Computed values

SrPtAl (space group Pnma) by r2SCAN → cell volume 273.0 Å³, number of atoms in the cell 12
magnesium calcium oxide (Mg₃CaO₄) (space group Cmmm) by PBEsol → cell volume (16 atoms) 167.3 Å³